First-principles data

Q: What does r2SCAN+SOC give for BaSF in #12?
A: The valence spin splitting is 0.00 meV, the valence spin splitting coefficient α is 0.00 eV Å, the conduction spin splitting is 0.00 meV and the conduction spin splitting coefficient α is 0.00 eV Å.